Simulation summary

Task: estimate the r2SCAN+rVV10 result for BiAgBaSe3 (space group P21/m) (T = 300 K).
Answer: median mean free path of heat carriers 28 nm, median heat-carrier speed 1.5 km s⁻¹ and median τ of heat-carrying phonons 15 ps

Task: estimate the r2SCAN meta-GGA result for BiGdO4 (space group C2/c) (T = 600 K).
Answer: median mean free path of heat carriers 11 nm, median heat-carrier speed 2.4 km s⁻¹ and median τ of heat-carrying phonons 3.8 ps

Q: What does r2SCAN+rVV10 give for PrYbSe3 (space group Cmcm) (at 600 K)?
A: The median mean free path of heat carriers is 6.1 nm, the median heat-carrier speed is 1.7 km s⁻¹ and the median τ of heat-carrying phonons is 3.7 ps.

Q: What does r2SCAN meta-GGA give for Sc5YN6 (space group C2/m) (T = 600 K)?
A: The median mean free path of heat carriers is 26 nm, the median heat-carrier speed is 5.1 km s⁻¹ and the median τ of heat-carrying phonons is 5.2 ps.